First-principles data

## CoKO₃ (P6₃/mmc, hexagonal)
r²SCAN results
conventional cell volume (10 atoms): 134.3 Å³

## Al₃Zn₂Mn₈Nb₃ (I4/mmm, tetragonal)
r²SCAN results
conventional cell volume: 473.3 Å³
number of atoms in the cell: 32